First-principles data

orthorhombic Ca2 Ge1 O4 (space group Pnma) by HSE06 → volume of the conventional unit cell (Z = 4) 406.8 Å³
Ag2WO4 (space group Pnnm) by r²SCAN → unit cell volume (56 atoms) 758.2 Å³
orthorhombic B2 Fe1 (space group Pmmn) by PBEsol → unit-cell volume (6 atoms) 44.91 Å³
ZnCd3SSe2Te (space group P1) by PBEsol → unit cell volume 216.2 Å³, number of atoms in the cell 8
hexagonal P1 Ti1 (space group P6_3/mmc) by r²SCAN → volume of the conventional unit cell (8 atoms) 123.8 Å³
orthorhombic Au1 In1 (space group Cmcm) by PET-OMat-S (machine-learned potential) → unit cell volume 174.5 Å³, number of formula units Z 4, volume per atom 21.81 Å³
monoclinic Pt1 S4 Sn1 (space group P2/m) by PBE+D3(BJ) → unit cell volume 120.2 Å³, number of formula units Z 1, volume per atom 20.03 Å³
Sb2Te3 (space group R-3m) by PBE+D3(BJ) → unit cell volume (hexagonal axes) 471.8 Å³, number of formula units Z 3
monoclinic F6 Gd1 Na3 (space group P2_1/m) by r2SCAN+rVV10 → volume of the unit cell 253.8 Å³, number of formula units Z 2, volume per atom 12.69 Å³
orthorhombic Cs1 Mg1 P3 Zn3 (space group Pmm2) by HSE06 → volume of the unit cell (Z = 1) 181.1 Å³
trigonal Ge2 Hf1 Si1 (space group P3m1) by PBE → cell volume V (12 atoms) 302.9 Å³
orthorhombic Mg4 S1 Se1 Te2 (space group Aem2) by PET-MAD-S 1.6+D3(BJ) (machine-learned potential) → conventional cell volume 902.9 Å³, number of formula units Z 4, volume per atom 28.22 Å³
triclinic In1 P2 Se6 Tl1 (space group P-1) by AM05 (remark: it relaxed far from the starting structure) → unit cell volume (20 atoms) 610.2 Å³
tetragonal Mo1 Ru1 V2 (space group P4/mmm) by HSE06 → unit-cell volume (Z = 1) 54.27 Å³, volume per atom 13.57 Å³
tetragonal Pt4 Ti3 (space group I4/mmm) by HSE12s → unit cell volume (Z = 2) 220.2 Å³
NaNCO (space group R3m) by LDA → unit cell volume (hexagonal axes) 155.8 Å³, number of atoms in the cell 12
tetragonal Bi1 Cl1 O2 Zn1 (space group P4mm) by r2SCAN+rVV10 → unit cell volume (Z = 1) 88.25 Å³
ZrTiN2 (space group P4/mmm) by PET-OMAD-S (machine-learned potential) → volume of the conventional unit cell 42.61 Å³, number of formula units Z 1, volume per atom 10.65 Å³
monoclinic Ga2 Sb1 Se1 (space group C2/m) by PET-OMAD-S (machine-learned potential) → unit cell volume (Z = 2) 172.5 Å³
Mo2Pt (space group P21/m) by r²SCAN → unit cell volume (Z = 2) 92.52 Å³
Zr5Ge3 (space group P63/mcm) by revPBE → unit-cell volume 324.0 Å³, number of formula units Z 2, volume per atom 20.25 Å³
orthorhombic B6 Re1 W2 (space group Cmcm) by r²SCAN → conventional cell volume (36 atoms) 337.0 Å³
CsZnAlF6 (space group Imma) by r²SCAN → volume of the unit cell 519.5 Å³, number of atoms in the cell 36
3C-SiC by PET-MAD-S 1.6+D3(BJ) (machine-learned potential) → cell volume 81.86 Å³, number of atoms in the cell 8, volume per atom 10.23 Å³